compound  symmetry  method  remark  result
LiAsSe2  Cm  PBEsol  -  conventional cell volume 164.6 Å³; number of formula units Z 2
Sm2Co3Al9  Cmcm  PBE  -  unit cell volume (Z = 4) 905.5 Å³
InGaAs2  P3m1  PET-OMAD-S+D3(BJ) (machine-learned potential)  -  unit cell volume (4 atoms) 98.70 Å³
SnS  P3m1  rev-vdW-DF2  doubtful: it relaxed to a cell whose proportions differ from the given one's by over 8%  cell volume V (2 atoms) 54.72 Å³; volume per atom 27.36 Å³
Cs4HgNi3F12  R-3m  r²SCAN  -  cell volume V (hexagonal axes) 1020 Å³; number of atoms in the cell 60
NiAu2CuSn2  Immm  PET-OMat-S (machine-learned potential)  -  volume of the unit cell (12 atoms) 218.8 Å³; volume per atom 18.23 Å³
CaTiO2Te  P3m1  PBE  -  cell volume 83.79 Å³; number of atoms in the cell 5
indium nitride  R3m  r2SCAN+D3(BJ)  -  unit cell volume (hexagonal axes) 463.9 Å³; number of atoms in the cell 30
Al2Ru  P4/mmm  SevenNet-0 (machine-learned potential)  -  volume of the unit cell (3 atoms) 49.99 Å³; volume per atom 16.66 Å³
GaAlP2  R3m  revTPSS  -  conventional cell volume (hexagonal axes) 490.7 Å³; number of formula units Z 6
Cd5S3Se2  Cm  PBE  -  cell volume V 548.8 Å³; number of atoms in the cell 20; volume per atom 27.44 Å³
kagome iron germanide  -  revPBE  -  cell volume 88.14 Å³; number of atoms in the cell 6
Ba6Cr3O14  P3  r²SCAN  -  cell volume V (Z = 1) 393.8 Å³; volume per atom 17.12 Å³
Ba4HfSb2Se2S  R3m  HSE06  -  conventional cell volume (hexagonal axes, Z = 3) 1020 Å³; volume per atom 33.99 Å³
Cu2S5  P21  r2SCAN+rVV10  -  volume of the conventional unit cell 283.5 Å³; number of formula units Z 2
BaPdSiGe2  Fmm2  SevenNet-0 (machine-learned potential)  -  unit-cell volume 429.7 Å³; number of atoms in the cell 20; volume per atom 21.48 Å³
triiron aluminide  Immm  EAM (force field)  -  conventional cell volume (8 atoms) 100.3 Å³
MgGe6  Cmcm  r²SCAN  -  volume of the conventional unit cell 611.1 Å³; number of atoms in the cell 28; volume per atom 21.83 Å³
Fe6CoSi  P4/mmm  r2SCAN+rVV10  -  unit-cell volume (8 atoms) 90.48 Å³
Ba3Ru2O9  R-3c  r²SCAN  -  cell volume V (hexagonal axes) 1206 Å³; number of formula units Z 6
B3PN2  Cmcm  GFN1-xTB (tight binding)  -  cell volume V 259.4 Å³; number of formula units Z 4
Ba2Au3ZnGe4  P-4m2  r²SCAN  -  volume of the unit cell (Z = 1) 225.0 Å³
Na2SrGeI6  R3  r²SCAN  -  unit cell volume (hexagonal axes, 30 atoms) 1188 Å³; volume per atom 39.61 Å³
TaIrSi  F-43m  HSE06  -  conventional cell volume (12 atoms) 205.4 Å³; volume per atom 17.12 Å³
Cs2NaUBr6  Fm-3m  r2SCAN+U  -  unit-cell volume 1545 Å³; number of formula units Z 4
NaLiCoS2  P3m1  r2SCAN+rVV10  -  conventional cell volume 86.75 Å³; number of atoms in the cell 5
vanadium tetraphosphide  C2/c  LDA  -  unit cell volume (Z = 4) 302.4 Å³; volume per atom 15.12 Å³
Pt10SeS7  P1  r²SCAN  -  unit cell volume 307.8 Å³; number of atoms in the cell 18
Ti2TaMoGe2  Pmc21  PBEsol  -  volume of the unit cell 191.5 Å³; number of atoms in the cell 12; volume per atom 15.95 Å³
ZrSiCSn  P3m1  rev-vdW-DF2  -  unit cell volume 215.8 Å³; number of atoms in the cell 12
Mg6Ti2NbPb3  C2/m  MACE-MPA-0 (machine-learned potential)  -  cell volume V (Z = 2) 500.5 Å³; volume per atom 20.85 Å³
Ce2Cu5Zn2  R-3m  r²SCAN  -  conventional cell volume (hexagonal axes) 889.4 Å³; number of formula units Z 6; volume per atom 16.47 Å³